DFT results

BaNd2ZnO5 (I4/mcm)
functional: r²SCAN
remark: 4f levels left out
bandgap pressure coefficient α_P: -8.0 meV/GPa
calculated hydrostatic deformation potential of the gap (dE_g/dlnV): 1.03 eV
calculated volume deformation potential of the minimum direct band gap: 0.02 eV
incompressibility K: 128 GPa

Mn2VSn (Fm-3m)
functional: r²SCAN
spontaneous magnetization: 0.91 T
Fermi-level spin polarization: 81 %

RhAg2Zn5 (I4/mmm), (100) slab, 9.8 Å film
functional: LDA
remark: doubtful: it includes the strain energy of another functional's geometry
γ_surf: 1.79 J/m2

Rb2Si2O5 (C2/c)
functional: r²SCAN
density-of-states mass of conduction electrons: 0.48 mₑ
conduction-band effective DOS at 300 K: 8.3e+18 cm^-3
energy separation to the next conduction band: 0.58 eV
hole mass: 8.4 mₑ
density of states effective mass of holes: 8.6 mₑ
valence band effective density of states N_v at 300 K: 6.3e+20 cm^-3